Calculated properties

Task: estimate the r2SCAN result for AlNaPH (P6₃mc) (under 7.5 GPa pressure).
Answer: static dielectric constant ε0 8.1